LDA gives SiGe$_5$N$_8$ in Pm a unit cell volume of 162.4 Å³ and a number of formula units Z of 1.
HSE predicts that CdB2O4 in Pccn has a unit cell volume of 581.3 Å³ and a number of atoms in the cell of 56.